At the r²SCAN level, Tl2B2Se7 [C2/c, monoclinic] shows a magnetic moment per formula unit of 0.00 μB.

According to r²SCAN, CoBe [Pm-3m, cubic] has a net magnetic moment per formula unit of 0.5 μB.

According to PBEsol+U, Sr3Co2O6 [I4/mmm, tetragonal] (remark: another spin order may be lower) has a net magnetic moment of 4.01 μB/formula unit.

At the r²SCAN level, NiRh2Zn3 [P4/mmm, tetragonal] shows a net magnetic moment of 0.00 μB/formula unit.

According to GGA-PBEsol, Fe6TlGe [P4/mmm, tetragonal] (remark: another spin order may be lower) has a total spin moment per formula unit of 13.53 μB.

According to r²SCAN, Na2RaSiO4 [I-42m, tetragonal] has a total spin moment of 0.00 μB/formula unit.

At the r²SCAN level, MnCo2As [I-4m2, tetragonal] shows a total magnetic moment of 7.30 μB/formula unit.

According to r²SCAN+rVV10, NdHBr2 [P63/mmc] (remark: 4f moments left out) has a net moment of 0.00 μB/formula unit.